Simulation summary

DFT-r2SCAN predicts that Y5Si4 in Cmce has a heat of formation of -0.83 eV/atom. DFT-r2SCAN predicts that the (011) facet of CuPt2Si in Pnma (slab: large) has an energy of adsorption of H2O (r²SCAN meta-GGA) of -0.45 eV, an energy of adsorption of NH3 (r²SCAN meta-GGA) of -0.86 eV and a H2O adsorption energy minus NH3 adsorption energy with the r2SCAN meta-GGA functional of 0.41 eV. DFT-r2SCAN gives SrInGa3 in Cmcm a principal EFG component V_zz at the Sr site of 0.46 ×10²¹ V/m², an EFG asymmetry (Sr) of 0.62, a magnitude of C_Q(Sr) of 3.36 MHz, a maximum strontium nuclear quadrupole resonance (NQR) frequency of 0.541 MHz, a principal EFG component V_zz at the In site of -14.9 ×10²¹ V/m² and an EFG asymmetry (In) of 0.28. DFT-HSE06 predicts that Ba2Fe2As4O11 in I4/mcm has a maximum magnitude of the atomic-sphere moment μ(Fe) of 3.76 μB.